DFT results

Ba(AsF₆)₂ (space group #1); r²SCAN+rVV10; mean Bader basin volume (Ba) 23.0 Å³; mean Bader basin volume (As) 5.1 Å³; mean Bader basin volume (F) 14.1 Å³
Y₃N₂ (space group #166); r²SCAN+rVV10; nearest neighbours (Y–N) 2.38 Å
C₂₀H₃₆N₄O₁₀ (space group #2); r²SCAN+rVV10; electrons per atom (filled shells, N 2p) 3.7; band centre from the valence band top (filled shells, N 2p) -5.85 eV
Fd-3m La2Sn2O7(100) on I4/mcm Ba3SiO5(001); r²SCAN+rVV10; work of separation 1.98 J/m²; shortest distance across 2.10 Å
alluaudite-type AgMn₃(H₂AsO₄)(AsO₄)₂; r²SCAN+U and HSE06; electronic permittivity 3.28; ionic permittivity 12.8; refractive index 1.81; birefringence 0.032; reflectance below the gap 0.083; electronic polarisability 25.7 Å³ per formula unit
SnGe4O9 (space group C2); r2SCAN; energy above hull 73 meV/atom; cohesive energy 4.86 eV/atom; density 5.13 g/cm³; formation energy with spin-orbit coupling -1.688 eV/atom
Ti₂IrN (space group #166); r2SCAN; quadrupole coupling size (N) 0.065 MHz; highest NQR line (N) 0.049 MHz
VFe₃ (space group #139), constrained to the VPt₃ lattice; r2SCAN (remark: doubtful); density of states within about 0.2 eV of the Fermi level 1.163 states/eV per atom; mean Fermi velocity 2.447 10⁵ m/s; spin polarisation near the Fermi level -54.59 %; elastic constant C11 -92.55 GPa; elastic constant C12 90.96 GPa; elastic constant C13 104.0 GPa
RhGa2 (space group Fm-3m); r2SCAN; elastic constant C44 28.31 GPa; Poisson's ratio (Hill average) 0.420; longitudinal speed of sound in a polycrystal 4.540 km/s
Zr3GaC2 (space group P63/mmc), dilute As solute; r2SCAN (remark: it replaces Ga; with a chemical potential of -0.84 eV for the replaced atom); heat of solution from its element -2.29 eV
Sr₂CN₂O (space group #166); HSE06+BSE; binding energy of the lowest direct exciton 0.915 eV; energy of the lowest bright exciton 4.238 eV; refractive index at 589 nm with excitons 1.909
La₅NiRe₃O₁₆ (space group #2); r²SCAN+U; Curie temperature 21 K; mean field temperature 62 K; Curie Weiss temperature -78 K; magnon bandwidth 18 meV [experimental value: Curie-Weiss temperature = -217 K (pillared perovskite)]
CaIrVO₆ (space group #15); r2SCAN; elastic constant (C11) 241 GPa; elastic constant (C12) 100 GPa; elastic constant (C13) 77.3 GPa; elastic constant (C22) 193 GPa; elastic constant (C23) 77.6 GPa; elastic constant (C33) 136 GPa
Zn(N₃)₂ (space group #14), conduction electrons; HSE06 + SOC (remark: The electrons are so heavy that they may hop rather than move in bands, which the calculation assumes); highest power factor over relaxation time (300 K) 8.5 ×10¹⁰ W/(m K² s); highest power factor over relaxation time (600 K) 12 ×10¹⁰ W/(m K² s); highest power factor over relaxation time (900 K) 14 ×10¹⁰ W/(m K² s)
Y₅PtIn₄ (space group #123); r2SCAN; shear modulus 28.6 GPa; Young's modulus 75.4 GPa; Poisson ratio 0.32; density 7.17 g/cm³; hydrostatic bulk modulus 68.4 GPa; universal anisotropy index 1.7
Mg2TaN3 (space group Cmc21); r2SCAN (remark: signs depend on the cell's orientation); piezoelectric stress coefficient (e15) -0.17 C/m²; piezoelectric stress coefficient (e24) -0.21 C/m²; piezoelectric stress coefficient (e31) -0.38 C/m²; piezoelectric stress coefficient (e32) -0.53 C/m²; piezoelectric stress coefficient (e33) 1.56 C/m²
Pb5SSe3Te (space group R3m); SevenNet-l3i5 (machine-learned potential); lowest optical phonon at the zone centre (negative if imaginary) 24.49 cm⁻¹
Hf₂PtGe (space group #11), (001) plane strained biaxially by +0.5%; HSE06; density of states within about 0.2 eV of the Fermi level 0.443 states/eV per atom; energy relative to the unstrained cell 0.803 meV/atom; mean in-plane stress, positive in tension 1.298 GPa
TiV15O24 (space group P1); r²SCAN+U shifted to the HSE06 gap; theoretical onset above band gap 0.42 eV; direct absorption at 589 nm 21 per μm; efficiency of an ideal solar cell 0.5 μm thick by direct absorption 18.4 %
Ag₃Te (space group #194), (0001) surface, film 7.1 angstroms in thickness; LDA; work function 4.58 eV
K3Tl2CaO6 (space group C2/m); r2SCAN; net magnetic moment 0.08 μB per atom
GaSeS (S content 75%) (space group #194), random solid solution; HSE06; theoretical band gap 2.24 eV
Ca₆Si₅N₂ (space group #59); r2SCAN; formation energy -0.81 eV per atom
Li₂SnSe₃ (space group #9), Sn-site Al; r²SCAN+rVV10 with HSE06 band edges; zero phonon line (electron capture at charge 0) 1.39 eV; relaxation energy (electron capture at charge 0) 0.47 eV; mean phonon energy (electron capture at charge 0) 37 meV; lower bound on the Huang Rhys factor (electron capture at charge 0) 12.8; classical barrier to nonradiative capture (electron capture at charge 0) 0.45 eV; emission peak if radiative (electron capture at charge 0) 0.92 eV